Ba2LaS5Sn (Cmc2_1) by r2SCAN+rVV10 => DOS-weighted average of E − EF over occupied Sn 5s states -7.62 eV, Sn 5p orbital occupancy per atom 1.9, S 3p orbital occupancy per atom 4.9, DOS-weighted average of E − EF over occupied S 3p states -3.35 eV
Sb2SnTe3 (P-3m1) by r2SCAN+rVV10 => DOS-weighted average of E − EF over occupied Sb 5p states -3.35 eV, Te 5s orbital occupancy per atom 1.8, DOS-weighted average of E − EF over occupied Te 5s states -11.13 eV, Te 5p orbital occupancy per atom 4.2, DOS-weighted average of E − EF over occupied Te 5p states -2.64 eV
AsBa2GaGe (P2_1/m) by r2SCAN+rVV10 => DOS-weighted average of E − EF over occupied Ge 4s states -7.81 eV, Ge 4p orbital occupancy per atom 3.5, DOS-weighted average of E − EF over occupied Ge 4p states -1.61 eV, As 4s orbital occupancy per atom 1.7, DOS-weighted average of E − EF over occupied As 4s states -10.02 eV, As 4p orbital occupancy per atom 4.6
Ag2Sb3Se2Te3 (I4/mmm) by r2SCAN+rVV10 => DOS-weighted average of E − EF over occupied Te 5s states -11.54 eV, Te 5p orbital occupancy per atom 4.2, DOS-weighted average of E − EF over occupied Te 5p states -3.11 eV, Se 4p orbital occupancy per atom 4.7, DOS-weighted average of E − EF over occupied Se 4p states -3.20 eV
As7Ni12Yb2 (P-6) by r2SCAN => DOS-weighted average of E − EF over occupied As 4s states -12.60 eV, As 4p orbital occupancy per atom 3.8, DOS-weighted average of E − EF over occupied As 4p states -5.02 eV
As2BiLa4Se (P2/m) by r2SCAN+rVV10 => DOS-weighted average of E − EF over occupied Se 4p states -3.93 eV
AsHfSe (Immm) by r2SCAN => DOS-weighted average of E − EF over occupied Se 4p states -3.25 eV
MnSe4Te (C2/m) by r2SCAN+rVV10 => DOS-weighted average of E − EF over occupied Se 4p states -2.99 eV
La4SnAs2S (P2/m) by r2SCAN+rVV10 => DOS-weighted average of E − EF over occupied Sn 5p states -0.95 eV, As 4s orbital occupancy per atom 1.5, DOS-weighted average of E − EF over occupied As 4s states -10.05 eV, As 4p orbital occupancy per atom 3.8, DOS-weighted average of E − EF over occupied As 4p states -2.12 eV, S 3p orbital occupancy per atom 4.7
CaIn2SnBi2 (Pmc21) by r2SCAN+rVV10 => DOS-weighted average of E − EF over occupied Sn 5p states -2.82 eV, Bi 6s orbital occupancy per atom 1.8, DOS-weighted average of E − EF over occupied Bi 6s states -11.09 eV, Bi 6p orbital occupancy per atom 3.4, DOS-weighted average of E − EF over occupied Bi 6p states -2.93 eV
CuLa2Se4 (P2_1/m) by r2SCAN+rVV10 => DOS-weighted average of E − EF over occupied Se 4p states -3.32 eV
As4SeSn5 (C2/m) by r2SCAN => DOS-weighted average of E − EF over occupied As 4p states -3.31 eV, Se 4p orbital occupancy per atom 4.4, DOS-weighted average of E − EF over occupied Se 4p states -3.58 eV
La4SSe2Si (P2/m) by r2SCAN+rVV10 => DOS-weighted average of E − EF over occupied Se 4p states -4.08 eV, S 3p orbital occupancy per atom 4.6, DOS-weighted average of E − EF over occupied S 3p states -4.42 eV
GaPS2Y4 (P2/m) by r2SCAN => DOS-weighted average of E − EF over occupied P 3p states -2.96 eV, S 3p orbital occupancy per atom 4.7, DOS-weighted average of E − EF over occupied S 3p states -4.76 eV
Hf2Zr4Ga3C3 (C2/c) by r2SCAN => DOS-weighted average of E − EF over occupied Ga 4p states -1.92 eV, C 2p orbital occupancy per atom 3.3, DOS-weighted average of E − EF over occupied C 2p states -3.20 eV
Ca11Sb9Sn (Iba2) by r2SCAN+rVV10 => DOS-weighted average of E − EF over occupied Sb 5p states -2.62 eV
AsPSe2Y4 (P2/m) by r2SCAN => DOS-weighted average of E − EF over occupied P 3p states -3.45 eV, Se 4p orbital occupancy per atom 4.7, DOS-weighted average of E − EF over occupied Se 4p states -4.81 eV
ordered Zr1.5Ti0.5CSb (P3m1) by r2SCAN => DOS-weighted average of E − EF over occupied Sb 5s states -9.90 eV, Sb 5p orbital occupancy per atom 3.5, DOS-weighted average of E − EF over occupied Sb 5p states -3.42 eV
BiLa4PSb2 (P2/m) by r2SCAN+rVV10 => DOS-weighted average of E − EF over occupied Bi 6p states -1.61 eV, Sb 5s orbital occupancy per atom 1.5, DOS-weighted average of E − EF over occupied Sb 5s states -8.40 eV, Sb 5p orbital occupancy per atom 3.8, DOS-weighted average of E − EF over occupied Sb 5p states -1.59 eV, P 3p orbital occupancy per atom 4.0
AsGaS2Y4 (P2/m) by r2SCAN => DOS-weighted average of E − EF over occupied As 4s states -11.01 eV, As 4p orbital occupancy per atom 3.9, DOS-weighted average of E − EF over occupied As 4p states -2.89 eV, S 3p orbital occupancy per atom 4.7, DOS-weighted average of E − EF over occupied S 3p states -4.81 eV
ordered Y2BiTe0.5Se0.5 (P2/m) by r2SCAN+rVV10 => DOS-weighted average of E − EF over occupied Te 5s states -12.96 eV, Te 5p orbital occupancy per atom 4.5, DOS-weighted average of E − EF over occupied Te 5p states -4.66 eV, Se 4p orbital occupancy per atom 4.7, DOS-weighted average of E − EF over occupied Se 4p states -5.01 eV
Ag3Cl8Pu (C2/m) by r2SCAN+rVV10 => DOS-weighted average of E − EF over occupied Cl 3p states -2.84 eV
CrHfTe4 (P2/m) by r2SCAN+rVV10 => DOS-weighted average of E − EF over occupied Te 5p states -2.44 eV
Bi4In15Sb (P4/mmm) by r2SCAN+rVV10 => DOS-weighted average of E − EF over occupied Bi 6p states -2.83 eV, Sb 5s orbital occupancy per atom 1.7, DOS-weighted average of E − EF over occupied Sb 5s states -8.64 eV, Sb 5p orbital occupancy per atom 3.2, DOS-weighted average of E − EF over occupied Sb 5p states -2.78 eV